r²SCAN run on In3La10Sb3 (space group P-62m, #189) finished: number of electrons in occupied 5d states per La atom = 2.1, lanthanum 5d band centre (filled states only, Fermi level at zero) = -1.39 eV, number of electrons in occupied 4f states per La atom = 0.1, lanthanum 4f band centre (filled states only, Fermi level at zero) = -1.07 eV, number of electrons in occupied 5s states per In atom = 1.2, indium 5s band centre (filled states only, Fermi level at zero) = -5.10 eV